Simulation summary

Crystal  Symmetry  Method  Remark  Result
ZnInAlS4  I-4  r2SCAN meta-GGA  signs depend on the cell's orientation  linear electro-optic coefficient r41 -2.33 pm/V; linear electro-optic coefficient r63 -2.05 pm/V; linear electro-optic coefficient r51 -0.28 pm/V; linear electro-optic coefficient r13 -0.20 pm/V
triclinic hilgardite (Ca2B5O9Cl·H2O)  P1, no. 1  r2SCAN meta-GGA  signs depend on the cell's orientation  linear electro-optic coefficient r51 -2.57 pm/V; linear electro-optic coefficient r61 -1.56 pm/V; linear electro-optic coefficient r13 -1.16 pm/V; linear electro-optic coefficient r42 -0.91 pm/V; linear electro-optic coefficient r11 -0.87 pm/V; linear electro-optic coefficient r23 -0.82 pm/V
cubic Ga1 Nb1 Pt1  F-43m, no. 216  r2SCAN meta-GGA  signs depend on the cell's orientation  linear electro-optic coefficient r41 -3.01 pm/V